First-principles data

[r2SCAN] largely disordered AlZr/a-Al2O3, interfacial oxygen 4.5 nm⁻² (remark: a learned potential made the glass): work function of the parted electrode = 3.639 eV
[HSE06] α1-Cr2P2O7 [C2/c, no. 15]: calculated least direct gap = 4.20 eV
[PBEsol] full-Heusler AlCo2Mn, Si dopant on an Al site (Si_Al), 1 in 8: density of states within about 0.4 eV of the Fermi level = 0.599 states/eV per atom, spin polarisation near the Fermi level = 72.72 %, net spin moment of the cell = 33.02 μB, largest spin moment on one atom = 2.740 μB
[r2SCAN] ordered Ge0.125Si0.875C(21-30) surface [P63mc, no. 186] (remark: may be polar): surface energy = 3.05 J/m²
[LDA] graphite (C) [P63/mmc], +2.4% shear strain between [11-20] and [0001]: energy relative to the unstrained cell = 0.075 meV/atom, shear stress = 0.117 GPa
[HSE06+SOC] Pb2O3 [Cmcm, no. 63], holes: Seebeck coefficient at 900 K (doping 1e+18 per cm³) = 822 μV/K, Seebeck coefficient at 900 K (doping 1e+19 per cm³) = 624 μV/K, Seebeck coefficient at 900 K (doping 1e+20 per cm³) = 426 μV/K, Seebeck coefficient at 900 K (doping 1e+21 per cm³) = 235 μV/K
[r2SCAN] V2CrCoIr2Al2 [P-4m2]: resistivity times mean free path along worst axis = 33.7 ×10⁻¹⁶ Ω m², spin polarisation of current = 100 %
[r²SCAN+rVV10] PbKSbBr6 [P-31c, no. 163]: calculated least direct gap with spin-orbit coupling = 2.65 eV